Q: What does PBEsol+DMFT at 600 K with a fixed double counting give for Ni2Fe4Sc2YSi6 (I4/mmm) (double counting: fixed, bands: pbesol, kelvin: 600)?
A: The magnetic-ion character at the poorer band edge in DMFT, set to 0 if gapless or if a wide band determines the gap is 0.00 %.

Q: What does r2SCAN+rVV10 with HSE06 band edges give for a Cd-on-Zn antisite (Cd_Zn) in Zn2CdMgSe4 (I-42m) (in the growth limit that most favours this defect)?
A: The ΔEf(q = 0) with the Fermi energy at the VBM is -0.01 eV.

Q: What does r²SCAN give for CuSrS2O6 (P21)?
A: The formation energy is -1.79 eV per atom.

Q: What does r2SCAN+rVV10 give for MoTa4Se10 (Cm)?
A: The shear modulus μ is 30.5 GPa, the Young modulus is 75.6 GPa, the Poisson's ratio is 0.24, the mass density is 8.14 g/cm3, the hydrostatic bulk modulus is 37.7 GPa and the universal anisotropic index is 4.4.

Task: estimate the r2SCAN+rVV10 result for Ta2MoS6 (Cm).
Answer: computed energy band gap 0.00 eV

Task: estimate the r²SCAN result for Sr2B2O5 (P21/c) (at a temperature of 600 K).
Answer: κL along a in a single 100 nm grain 1.3 W/(m K), b-axis lattice thermal conductivity of a single 100 nm grain 1.3 W/(m K) and lattice thermal conductivity along the c axis within a single 100 nm grain 1.1 W/(m K)

Task: estimate the r2SCAN+rVV10 result for melt-quenched amorphous GaGeTeSe (atomic ratio Ga:Ge:Te:Se = 23:8:48:21) (remark: a learned potential made the glass).
Answer: ρ 5.190 g/cm3, Young modulus 23.377 GPa, CN_avg 2.910, average bond distance 2.608 angstrom and formation energy -0.233 eV per atom

Q: What does GFN1-xTB (tight binding) give for delta′-Ti2N (under biaxial strain of -1% in the (100) plane)?
A: The lowest ω_opt(Γ) (< 0 if imaginary) is 197.0 cm^-1.

Q: What does r²SCAN give for InNi4Zr (F-43m)?
A: The mean Bader basin volume V_Bader of Zr is 13.2 Å^3, the mean Bader basin volume V_Bader of Ni is 12.8 Å^3 and the mean Bader basin volume V_Bader of In is 16.5 Å^3.

Task: estimate the r2SCAN with HSE06 band edges result for Al at the Zr position (Al_Zr) in ZrP2O7 (Pnnm) (in the growth limit that most favours this defect) (remark: further charges may be stable; The perfect crystal gains by a distortion that a defect or a carrier set off in another calculation, so it is probably unstable at 0 K, and these numbers are for the undistorted form).
Answer: ΔEf(q = 0) with the Fermi energy at the VBM 1.90 eV and ΔEf(q = -1) with the Fermi energy at the VBM 3.85 eV

Task: estimate the r²SCAN result for In2Sc2Rb2O7 (P-31m).
Answer: electron DOS effective mass 0.49 m_0, conduction band effective density of states Nc at 300 K 8.6e+18 per cm³, ΔE to next CB 2.13 eV, effective mass of a hole (m*h) 2.6 m_0, density-of-states mass md* for holes 6.9 m_0 and effective density of states for holes at T = 300 K 4.6e+20 per cm³

Task: estimate the r2SCAN+rVV10 with HSE06 band edges result for KSb (P21/c).
Answer: p-type doping limit above the VBM -0.56 eV

Task: estimate the r²SCAN result for La2Pt4Ga3Si (P-4m2).
Answer: average partial charge on lanthanum by Bader partitioning 1.67 e, average partial charge on platinum by Bader partitioning -1.33 e, average partial charge on gallium by Bader partitioning 0.47 e and average partial charge on silicon by Bader partitioning 0.56 e

Q: What does r2SCAN+rVV10 shifted to the HSE06 gap give for Ag2SrBaSb2 (P-3m1)?
A: The static index of refraction (electronic only) is 3.47, the high-frequency dielectric constant is 12.1, the real part of the complex refractive index at 589 nm is 4.62, the long-wavelength birefringence is 0.527, the Δn at 589 nm is 0.659 and the threshold energy for direct absorption of 1 per micrometer is 1.09 eV.

Q: What does r2SCAN+rVV10 with HSE06 band edges give for H in an interstitial position (H_i) in chalcopyrite SnCdAs2 (in the growth limit that most favours this defect)?
A: The defect formation enthalpy with the Fermi energy at midgap is 1.18 eV.

Q: What does EAM (force field) give for Ti2Ni5Pd (I4/mmm)?
A: The bulk modulus B is 125 GPa.

Q: What does r²SCAN give for Hf2ON2 (P1)?
A: The elastic constant C45 is 6.7 GPa, the elastic constant C46 is 0.3 GPa and the elastic constant C56 is 0.4 GPa.

Q: What does r2SCAN+rVV10 give for AlC4N2H4Br3 (C2/c)?
A: The absolute value of the nuclear quadrupole coupling constant of nitrogen is 3.29 MHz and the max. NQR freq. (N) is 2.82 MHz.

Task: estimate the HSE result for GaV4Ge (P4/mmm) (biaxially strained by +2% in the (001) plane, cell otherwise fixed).
Answer: lowest ω_opt(Γ) (< 0 if imaginary) 128.8 cm^-1

Q: What does LAK give for TaMoCN (P31m)?
A: The N(E) within ~0.4 eV of EF is 0.168 states/eV per atom.

Task: estimate the r²SCAN result for the (11-20) surface of YCuZnAs2 (P3m1) (ending in YCuZnAs2 over YCuZnAs2).
Answer: surface energy σ 0.90 J/m²

Task: estimate the r²SCAN result for LaOS (I4/mmm).
Answer: electron occupation of the 3p subshell per sulfur atom 4.4 and DOS-weighted average of E − E_VBM over occupied S 3p states -2.69 eV

Q: What does r2SCAN+rVV10 give for Sn2Te3 (Pnma)?
A: The distance to the convex hull is 103 meV/atom, the E_coh is 3.02 eV per atom, the mass density is 6.09 g/cm3 and the formation energy with SOC is -0.123 eV per atom.

Task: estimate the r²SCAN result for Zr2LaBaSbO5 (P4/nmm).
Answer: magnetic moment per atom 0.00 μB/atom